Simulation summary

r2SCAN+rVV10 predicts that Na2Li4Ti3Cl18 [R-3] has a net moment of 0.00 μB/formula unit.
DFT-r2SCAN gives Rb3NpO4(OH)2·3H2O [No. 15] a net magnetic moment of 0.00 μB per formula unit.
HSE06+D3 gives Sb3AsTe6 [P21/m] a net magnetic moment of 0.00 μB/formula unit.
r2SCAN+D4 gives Bi2TiO5 [No. 36] a net moment per formula unit of 0.00 μB.